r²SCAN gives S5 Sm2 U1 [Pnma, orthorhombic] (for T = 300 K) a 50% quantile of the κ_L-weighted phonon frequency distribution of 39 cm⁻¹ and a 90% quantile of the κ_L-weighted phonon frequency distribution of 99 cm⁻¹.

r²SCAN gives a (20-1)-oriented surface of Cd7 Hg8 Ni1 O16 [C2/m, monoclinic] a surface energy γ of 0.44 J/m^2.

r2SCAN+rVV10 predicts that Sc2 Se6 Tl2 Zr1 [C2/m, monoclinic] has a density of states effective mass for electrons of 2.7 mₑ, a conduction-band effective DOS at 300 K of 1.1e+20 per cm³, an energy separation to the next conduction band of 0.23 eV, a m_h* of 0.41 mₑ, a m_h* (DOS) of 0.53 mₑ and an effective density of states at the valence band edge at 300 K of 9.6e+18 per cm³.

r²SCAN predicts that Hf1 Ir2 [C2/m, monoclinic] has a ħω_p of 4.54 eV, an rms band velocity at the Fermi level of 5.76 ×10⁵ m/s, a ρ_0λ product of 14.4 ×10⁻¹⁶ Ω m², a smallest principal plasma frequency of 3.87 eV, a highest plasma frequency ω_p in any direction of 5.00 eV and a ρ_0λ along the best axis of 12.2 ×10⁻¹⁶ Ω m².

r²SCAN predicts that amorphous Al0.44Si0.4Ta0.16O1.45N0.28 (remark: a learned potential made the glass) has a formation energy E_f of -2.642 eV per atom.

r²SCAN gives Ca1 Na2 O6 Os1 [P2_1/c, monoclinic] a net spin moment of 0.00 μ_B/atom.

r²SCAN gives U2Re3Si5 [P4/mnc] a number of 3p electrons per silicon atom in filled states of 2.6 and a centroid of the occupied Si 3p PDOS (E_F = 0) of -4.13 eV.

HSE06 gives CsKNa2Se2 [P4mm] a calculated smallest direct band-gap energy E_g,dir of 2.99 eV, a calculated band gap with SOC of 2.76 eV and a calculated E_g^dir (with SOC) of 2.86 eV.

GGA-PBEsol predicts that N3 Ta1 V1 Zr1 [P-6, hexagonal] (cell parameters taken from TaNbVN3) has a c-axis resistivity scaling figure of merit (ρ_0λ) of 12.51 10⁻¹⁶ Ω m².

GGA-PBEsol predicts that layered LiVO2 has a formation energy per atom of -2.31 eV per atom.

r2SCAN+U gives Ca1 Cu3 Fe2 O12 Sb2 [Pn-3, cubic] a number of 3d electrons per copper atom in filled states of 9.2, a normalized first moment of the occupied Cu 3d projected density of states about the VBM of -3.28 eV, a number of 3d electrons per iron atom in filled states of 5.6, a normalized first moment of the occupied Fe 3d projected density of states about the VBM of -5.83 eV, a number of 5s electrons per antimony atom in filled states of 0.7 and a normalized first moment of the occupied Sb 5s projected density of states about the VBM of -8.49 eV.

r²SCAN predicts that Al2 Co1 Mn1 [I4/mmm, tetragonal] has a bulk modulus B of 140 GPa.